Computed values

Calculations on Brᵢ diffusion in S1 Zn1 (F-43m, no. 216) (zinc-blende, +1 charge state) with r2SCAN yield a three-dimensional migration energy of 0.85 eV.
Calculations on aluminum-vacancy-assisted migration of aluminum-site lanthanum in Al1 N1 (wurtzite, -3 charge state) with RPA+ on HSE06's orbitals (remark: this method missed its lab check) yield an Em in the (0 0 1) plane of 3.24 eV.